First-principles data

We ran DFT-HSE06 on the oxygen–oxygen complex (O_N–O_N) in sinoite (Si₂N₂O) and found that its metastable transition level above valence band (+2/+1) is 3.59 eV and its metastable transition level below conduction band (+2/+1) is 3.02 eV.
We ran DFT-HSE06 on the strontium–vacancy complex (Sr_Hf–V_O) in HfZrO₄ (Pc, monoclinic) (an ordered alloy) (remark: the host may rearrange around Sr_Hf–v_O(+2)) and found that its metastable transition level above valence band (+2/+1) is 1.01 eV and its metastable transition level below conduction band (+2/+1) is 4.57 eV.
When the fluorine–indium complex (F_N–In_Ga) in wurtzite GaN (P6₃mc, hexagonal) is calculated with DFT-HSE06, the metastable transition level above valence band (+2/+1) is 2.51 eV, the metastable transition level below conduction band (+2/+1) is 0.68 eV, the metastable transition level above valence band (+1/0) is 2.19 eV and the metastable transition level below conduction band (+1/0) is 1.01 eV.
We ran PBE0 on the tin–vacancy complex (Sn_In–V_Zn) in InGaZnO₄ (P2/m, monoclinic) (an ordered alloy) (remark: Sn_In–v_Zn can rearrange into a lower defect) and found that its metastable transition level above valence band (0/-1) is 1.22 eV.
We ran PBE0 on the boron–phosphorus complex (B_Si–P_Si) in β-Si₃N₄ (P6₃/m, hexagonal) and found that its metastable transition level above valence band (-2/-3) is 6.02 eV.
We ran PBE0 on Ga on Mg's site in MgO (Fm-3m) and found that its metastable transition level above valence band (+1/0) is 6.30 eV and its metastable transition level above valence band (0/-1) is 5.83 eV.
When the oxygen–vacancy complex (O_As–V_As) in cubic GaAs is calculated with DFT-HSE06 (remark: the host may rearrange around O_As–v_As(0); O_As–v_As can rearrange into a lower defect), the metastable transition level above valence band (+1/0) is 0.35 eV, the metastable transition level below conduction band (+1/0) is 1.00 eV, the metastable transition level above valence band (0/-1) is 1.25 eV and the metastable transition level below conduction band (0/-1) is 0.10 eV.
We ran DFT-HSE06 on the barium–barium complex (Ba_Hf–Ba_Hf) in baddeleyite-type HfO₂ and found that its metastable transition level above valence band (0/-1) is 2.29 eV, its metastable transition level below conduction band (0/-1) is 3.39 eV, its metastable transition level above valence band (-3/-4) is 1.81 eV and its metastable transition level below conduction band (-3/-4) is 3.88 eV.
When Zr on In's site next to a vacancy of In in bixbyite In2O3 (Ia-3) is calculated with DFT-r2SCAN (remark: the host may rearrange around Zr_In–v_In(+1)), the metastable transition level above valence band (+1/0) is 1.06 eV.
When the nitrogen–vacancy complex (N_O–V_O) in monoclinic ZrO₂ is calculated with DFT-HSE06 (remark: N_O–v_O(+6) may not be converged), the metastable transition level above valence band (+6/+5) is 1.35 eV and the metastable transition level below conduction band (+6/+5) is 3.86 eV.